Mg4Al3GaAs4O4 (space group P1) by HSE06 -> cell volume V 266.7 Å³, number of formula units Z 1
chromium tantalum telluride CrTa5Te4 (space group Cmmm) by r2SCAN+rVV10 -> volume of the conventional unit cell 434.4 Å³, number of formula units Z 2, volume per atom 21.72 Å³
CSi7 (space group Pm) by PET-OMat-S (machine-learned potential) -> unit cell volume (Z = 1) 139.9 Å³
barium yttrium titanium oxide BaY2TiO6 (space group R3) by r2SCAN -> volume of the conventional unit cell (hexagonal axes, Z = 3) 414.9 Å³, volume per atom 13.83 Å³
CaMg6Y (space group P-6m2) by PET-OMat-S (machine-learned potential) -> volume of the conventional unit cell 206.4 Å³, number of formula units Z 1
BaSe2 (barium diselenide) (space group C2/c) by r2SCAN -> unit-cell volume (Z = 4) 404.7 Å³
1T-titanium diselenide by r2SCAN+D3(BJ) -> volume of the conventional unit cell 65.36 Å³, number of atoms in the cell 3
GaCrTeO6 (space group P42nm) by r2SCAN+U -> unit-cell volume 187.4 Å³, number of atoms in the cell 18